SnZn2Rh4Fe (space group #123); r2SCAN; energy above the convex hull: 8 meV atom⁻¹; atomization energy per atom: 4.54 eV/atom; Fermi-level density of states: 0.19 per eV per atom; band-structure Sommerfeld coefficient γ_band: 3.60 mJ/(mol K²); density: 10.57 g/cm³; E_form (SOC): -0.462 eV/atom
CuAsOSe (space group #4); r2SCAN; phonon entropy Sph(50 K): 22.4 J/(mol K); phonon entropy Sph(100 K): 54.8 J/(mol K); phonon entropy Sph(200 K): 102.8 J/(mol K); phonon entropy Sph(298 K): 136.4 J/(mol K); phonon entropy Sph(600 K): 201.6 J/(mol K); phonon entropy Sph(1000 K): 251.2 J/(mol K)
Ga3In4ZnBa2 (space group #115); r2SCAN; energy above the convex hull: 25 meV atom⁻¹; atomization energy per atom: 2.84 eV/atom; Fermi-level density of states: 0.29 per eV per atom; band-structure Sommerfeld coefficient γ_band: 6.9 mJ/(mol K²); density: 6.43 g/cm³
amorphous Hf0.61Si0.24Zr0.15OxNy (N/(N+O) = 0.23); r2SCAN+rVV10 (remark: a learned potential made the glass); S_vib(300 K): 2.24 k_B per atom; E_ZPE: 76.9 meV atom⁻¹
Pt2Ag2Au3 (space group C2/m); r2SCAN; energy above the convex hull: 46 meV atom⁻¹; atomization energy per atom: 3.92 eV/atom; Fermi-level density of states: 0.35 per eV per atom; band-structure Sommerfeld coefficient γ_band: 5.74 mJ/(mol K²); density: 17 g/cm³; E_form (SOC): -0.007 eV/atom
VTi3Zr2O2 (space group #44), ε_[010] = -1.2%, uniaxial; PBEsol+DMFT; electronic specific heat coefficient Cel/T: 15.856 mJ/(mol K²)
CoFeP (space group #62); r2SCAN; phonon entropy Sph(50 K): 2.1 J/(mol K); phonon entropy Sph(100 K): 13.5 J/(mol K); phonon entropy Sph(200 K): 42.3 J/(mol K); phonon entropy Sph(298 K): 66.0 J/(mol K); phonon entropy Sph(600 K): 114.0 J/(mol K); phonon entropy Sph(1000 K): 151.2 J/(mol K)
amorphous Co31Hf13Mn56; r2SCAN (remark: a learned potential made the glass; some cells are partly ordered); S_vib(300 K): 3.99 k_B per atom; E_ZPE: 32.0 meV atom⁻¹
anti-CdI2-type dititanium oxide (Ti2O), ε_[1-100] = -1%, uniaxial; PBEsol+DMFT; electronic specific heat coefficient Cel/T: 3.069 mJ/(mol K²)
amorphous Mo6Ni22Zr72; r2SCAN (remark: a learned potential made the glass); DOS(EF): 1 per eV per atom; γ_bare: 2.9 ×10⁻⁴ k_B/K per atom
SnNbHf2S8 (space group #10), sheet, 1-layer slab; PBEsol+DMFT; electronic specific heat coefficient Cel/T: 10.55 mJ/(mol K²)
Au2SrBaAs2 (space group #164); r2SCAN+rVV10; energy above the convex hull: 0.0 meV atom⁻¹; atomization energy per atom: 4.05 eV/atom; Fermi-level density of states: 0.03 per eV per atom; band-structure Sommerfeld coefficient γ_band: 0.48 mJ/(mol K²); density: 8.30 g/cm³; E_form (SOC): -1.070 eV/atom
AuSn with 3/10 substitution of Au atoms by Co and 5/10 substitution of Sn atoms by Pb; r2SCAN (remark: it fails the test of stability); volumetric change from elements to compound: -0.247 %; ΔHf: -0.0214 eV/atom; energy above the convex hull of competing phases: 0.099 eV/atom
PbYH (space group #187); r2SCAN; energy above the convex hull: 0.0 meV atom⁻¹; atomization energy per atom: 3.75 eV/atom; Fermi-level density of states: 0.22 per eV per atom; band-structure Sommerfeld coefficient γ_band: 1.56 mJ/(mol K²); density: 8.15 g/cm³; E_form (SOC): -0.681 eV/atom
GeV2C2Sn (space group #156), lattice parameters set to GeSi2C2Sn values; PBEsol+DMFT; electronic specific heat coefficient Cel/T: 13.830 mJ/(mol K²)
CrPdO4 (space group #109); r2SCAN; energy above the convex hull: 33 meV atom⁻¹; atomization energy per atom: 4.46 eV/atom; Fermi-level density of states: 0.20 per eV per atom; band-structure Sommerfeld coefficient γ_band: 2.88 mJ/(mol K²); density: 6.16 g/cm³
Ti4GaPN2 (space group P-6m2); r2SCAN; energy above the convex hull: 51 meV atom⁻¹; atomization energy per atom: 5.75 eV/atom; Fermi-level density of states: 0.32 per eV per atom; band-structure Sommerfeld coefficient γ_band: 6.00 mJ/(mol K²); density: 5.30 g/cm³
ABBF (NH4Be2(BO3)F2) (space group #146); r2SCAN+rVV10; phonon entropy Sph(50 K): 9 J/(mol K); phonon entropy Sph(100 K): 35 J/(mol K); phonon entropy Sph(200 K): 96 J/(mol K); phonon entropy Sph(298 K): 152 J/(mol K); phonon entropy Sph(600 K): 289 J/(mol K); phonon entropy Sph(1000 K): 416 J/(mol K)
OsZnSrO5 (space group #2); r2SCAN; energy above the convex hull: 15 meV atom⁻¹; atomization energy per atom: 5.02 eV/atom; Fermi-level density of states: 0.26 per eV per atom; band-structure Sommerfeld coefficient γ_band: 4.96 mJ/(mol K²); density: 6.72 g/cm³; E_form (SOC): -1.825 eV/atom
ScRuB4 (space group Pbam); r2SCAN; energy above the convex hull: 25 meV atom⁻¹; atomization energy per atom: 6.53 eV/atom; Fermi-level density of states: 0.16 per eV per atom; band-structure Sommerfeld coefficient γ_band: 2.22 mJ/(mol K²); density: 5.57 g/cm³
RuIr3 (space group Pmmm); PBEsol+DMFT; electronic specific heat coefficient Cel/T: 8.884 mJ/(mol K²)
Ru2Ni7La3 (space group #166); r2SCAN; energy above the convex hull: 46 meV atom⁻¹; atomization energy per atom: 4.94 eV/atom; Fermi-level density of states: 0.52 per eV per atom; band-structure Sommerfeld coefficient γ_band: 14.8 mJ/(mol K²); density: 9.15 g/cm³
In3FeSc3Ge2 (space group #189); PBEsol+DMFT; electronic specific heat coefficient Cel/T: 8.424 mJ/(mol K²)
Zn5Rh6Ca (space group #71); r2SCAN; energy above the convex hull: 87 meV atom⁻¹; atomization energy per atom: 3.88 eV/atom; Fermi-level density of states: 0.51 per eV per atom; band-structure Sommerfeld coefficient γ_band: 14.5 mJ/(mol K²); density: 9.60 g/cm³